Simulation summary

We ran PBEsol+U on a Ti(Sc) center in As1 Ni2 O6 Sc1 in R3, rhombohedral (sublattice concentration 1/4) and found that its total magnetic moment per cell is 1 μ_B and its largest local magnetic moment (spin contribution) is 1.714 μ_B.